Computed values

the Mg5Ni (110) surface in P4/mmm (4.4 Å film) was studied in PBEsol+DMFT, where its electronic heat capacity coefficient γ equals 9.120 mJ/(mol K²).

Mo3Ag in Pm-3n was studied in PBEsol+DMFT, where its electronic heat capacity coefficient γ equals 7.380 mJ/(mol K²).

Within PBEsol+DMFT, W7Rh6 in R-3m (on the lattice of Hf7Rh6) is found to have an electronic heat capacity coefficient γ of 30.54 mJ/(mol K²).

TaVGe in P4/nmm was studied in PBEsol+DMFT, where its electronic heat capacity coefficient γ equals 4.392 mJ/(mol K²).

the ScPtPdIn (110) surface in F-43m (4.6 Å film) was studied in PBEsol+DMFT, where its electronic heat capacity coefficient γ equals 5.208 mJ/(mol K²).

the CaFeIrP2 (100) surface in I-4m2 (7.8 Å film) was studied in PBEsol+DMFT (remark: doubtful: the cells may differ in a second way, such as a distortion that only some of them made, so their differences needn't come from the stated change), where its electronic heat capacity coefficient γ equals 15.985 mJ/(mol K²).

Within PBEsol+DMFT, NbNi in P4/nmm is found to have an electronic heat capacity coefficient γ of 4.238 mJ/(mol K²).

Within PBEsol+DMFT, Ti2RhZn in Fm-3m is found to have an electronic heat capacity coefficient γ of 12.844 mJ/(mol K²).